Ag2NiAu (P4/mmm) by DFT-r2SCAN => unit cell volume 62.20 Å³, number of atoms in the cell 4
W2CaSrSe6 (P4/mmm, #123) by PET-OMAD-S (machine-learned potential) => unit cell volume 240.8 Å³, number of formula units Z 1
β-tin monosulfide by DFT-PBE => unit cell volume (Z = 4) 200.6 Å³
In5Ga2As2Sb5 (R3m, #160) by MACE-MPA-0 (machine-learned potential) => unit cell volume (hexagonal axes, 42 atoms) 1364 Å³, volume per atom 32.47 Å³
CsCl-type AgSc by DFT (LDA) => unit cell volume 37.13 Å³, number of formula units Z 1
PbSr3I8 (P63mc, #186) by DFT-r2SCAN => unit cell volume (Z = 2) 1169 Å³, volume per atom 48.70 Å³
CuPd2Sb (P-6m2, #187) by PET-MAD-S 1.6 (machine-learned potential) => unit cell volume (4 atoms) 72.25 Å³, volume per atom 18.06 Å³
CuLi2As (P63/mmc, #194) by DFT-HSE06 => unit cell volume (8 atoms) 119.8 Å³